Simulation summary

trigonal Co2AlSi2(01-11) on a hexagonal WC(10-11) substrate, fit 4 by r2SCAN+rVV10 → interface separation energy 3.59 J/m², closest atomic contact across the interface 2.04 Å, junction contact potential 0.471 eV
W(110) on C-ended W2C(110) (ζ-Fe2N structure) by r2SCAN+rVV10 → work of interfacial separation per unit area 4.45 J/m², adhesion energy W_ad (capped at twice the metal's surface energy) 4.45 J/m², wetting angle 82 degrees, metal–substrate distance 1.45 Å
orthorhombic AlInN2(010) [wurtzite (10-10)] on a cubic SrN2O6(111) substrate by r2SCAN+rVV10 → interface separation energy 0.50 J/m², closest atomic contact across the interface 2.32 Å, interfacial dipole 0.22 eV
face-centered cubic Pd(100) on a tetragonal PdHg(111) substrate by r2SCAN+rVV10 → interface separation energy 2.89 J/m², closest atomic contact across the interface 2.60 Å, junction contact potential 0.624 eV
Pnma YCuS2(100) on Pm-3m SrTiO3(100) by r2SCAN+rVV10 → interface separation energy 1.12 J/m², closest atomic contact across the interface 2.25 Å, interfacial dipole 1.78 eV
trigonal BeF2(10-10) on a rhombohedral InBO3(10-14) substrate by r2SCAN+rVV10 → interface separation energy 1.26 J/m², closest atomic contact across the interface 1.58 Å, interfacial dipole 1.14 eV
I4/mmm Ca4P2O(001) on I4/mmm Ba2ZnN2(001) by r2SCAN+rVV10 → interface separation energy 1.03 J/m², closest atomic contact across the interface 2.30 Å, interfacial dipole 2.43 eV
cubic ScSb(100) on a tetragonal WSi2(001) substrate by r2SCAN+rVV10 → interface separation energy 1.56 J/m², closest atomic contact across the interface 2.52 Å, junction contact potential -0.31 eV
Pbcn Mo2C(101) on Fm-3m HoTe(100) by r2SCAN+rVV10 → interface separation energy 2.16 J/m², closest atomic contact across the interface 2.26 Å, junction contact potential 0.74 eV
orthorhombic V3B4(001) on a chalcopyrite AgAlTe2(110) substrate by r2SCAN+rVV10 (remark: this method failed a lab check: work of separation) → interface separation energy 2.26 J/m²
F-43m BP(110) on P213 RuSi(100), fit 2 by r2SCAN+rVV10 → interface separation energy 2.46 J/m², closest atomic contact across the interface 2.15 Å, interfacial dipole 0.807 eV
anti-K2NiF4-type Ca4Bi2O(001) on an orthorhombic K2S3(010) substrate by r2SCAN+rVV10 → interface separation energy 0.63 J/m², closest atomic contact across the interface 2.69 Å, interfacial dipole -0.03 eV
Fm-3m TiN(100) on F-43m ZrCoBi(110) by r2SCAN+rVV10 (remark: this method failed a lab check: work of separation) → interface separation energy 1.58 J/m²
monoclinic CuAl(11-2) on a zircon-type HfSiO4(101) substrate by r2SCAN+rVV10 (remark: this method failed a lab check: work of separation) → interface separation energy 1.56 J/m²
α-CaF2(111) on a tetragonal Ca2ZnN2(110) substrate by r2SCAN+rVV10 → interface separation energy 0.65 J/m², closest atomic contact across the interface 2.33 Å, interfacial dipole -0.01 eV
hexagonal WSe2(0001) on an ε-GaSe(0001) substrate by r2SCAN+rVV10 → interface separation energy 0.26 J/m², closest atomic contact across the interface 3.64 Å, interfacial dipole 0.01 eV
rhombohedral MoS2(0001) on a cubic InAs(110) substrate, fit 2 by r2SCAN+rVV10 → interface separation energy 0.248 J/m², closest atomic contact across the interface 3.17 Å, interfacial dipole 0.131 eV
cubic FeSi(110) on a tetragonal Cu2ZnSiTe4(110) substrate, fit 2 by r2SCAN+rVV10 → interface separation energy 1.33 J/m², closest atomic contact across the interface 2.37 Å, interfacial dipole -0.134 eV
R-3 CaPtF6(01-12) on P21 HfZrO4(102) [ferroelectric hafnia (210)] by r2SCAN+rVV10 → interface separation energy 1.06 J/m², closest atomic contact across the interface 2.10 Å, interfacial dipole 0.30 eV
cubic RuAl(110) on an orthorhombic perovskite GdGaO3(100) substrate by r2SCAN+rVV10 (remark: this method failed a lab check: work of separation) → interface separation energy 2.12 J/m²
cubic HoTe(100) on a face-centered cubic Al(100) substrate by r2SCAN+rVV10 → interface separation energy 1.17 J/m², closest atomic contact across the interface 2.91 Å, junction contact potential -0.93 eV
cubic RuS2(100) on a cubic KMgF3(100) substrate by r2SCAN+rVV10 → interface separation energy 0.613 J/m², closest atomic contact across the interface 2.65 Å, interfacial dipole -0.184 eV
orthorhombic PdSe2(001) on a cubic Ge(100) substrate by r2SCAN+rVV10 → interface separation energy 0.71 J/m², closest atomic contact across the interface 2.59 Å
tetragonal BPO4(100) on a tetragonal CuInS2(110) substrate by r2SCAN+rVV10 → interface separation energy 0.219 J/m², closest atomic contact across the interface 2.56 Å, interfacial dipole -0.751 eV
orthorhombic ScAlN2(100) [wurtzite (11-20)] on a tetragonal NiSi3P4(101) substrate by r2SCAN+rVV10 → interface separation energy 2.10 J/m², closest atomic contact across the interface 1.72 Å, interfacial dipole -2.93 eV
β-BiF3(101) on an InSe(0001) (P6_3/mmc) substrate by r2SCAN+rVV10 → interface separation energy 0.288 J/m², closest atomic contact across the interface 2.90 Å, interfacial dipole 0.468 eV
Pm-3m Mg3NF3(100) on Pm-3m SrTiO3(100) by r2SCAN+rVV10 → interface separation energy 1.41 J/m², closest atomic contact across the interface 1.99 Å, interfacial dipole -1.09 eV
body-centered cubic Na(111) on a rhombohedral Sb(0001) substrate by r2SCAN+rVV10 → interface separation energy 0.716 J/m², closest atomic contact across the interface 2.88 Å, junction contact potential -1.65 eV
bilayer LiInI4O12 by r2SCAN+rVV10 → separation work 0.608 J/m², shear stiffness 42.0 GPa/nm, van der Waals gap (nucleus to nucleus) 1.264 Å
NaCl-type LiI(100) on an orthorhombic Li2PdO2(001) substrate by r2SCAN+rVV10 → interface separation energy 0.355 J/m², closest atomic contact across the interface 1.91 Å, interfacial dipole 0.533 eV
orthorhombic In4Se3(010) on a cubic InP(110) substrate by r2SCAN+rVV10 → interface separation energy 0.55 J/m², closest atomic contact across the interface 2.63 Å, interfacial dipole -0.32 eV
hexagonal MgTe(11-20) on a hexagonal ZnO(11-20) substrate by r2SCAN+rVV10 → interface separation energy 0.947 J/m², closest atomic contact across the interface 1.99 Å, interfacial dipole 0.623 eV